| Crystal | Symmetry | Functional | Result |
|---|---|---|---|
| half-Heusler MnPtSn | F-43m | PET-OMat (a learned potential that was trained on PBE), at its own relaxed structure and not DFT's | unit cell volume 239.5 Å³; number of atoms in the cell 12 |
| double perovskite LiSr2ReO6 | I4/m | PBE | unit cell volume (20 atoms) 251.4 Å³ |
| cubic perovskite SrTiO3 | - | rigid-ion Morse (force field) | unit cell volume (Z = 1) 60.36 Å³ |
| YLuZn17 | R3m | r²SCAN | unit cell volume (hexagonal axes) 875.6 Å³; number of atoms in the cell 57 |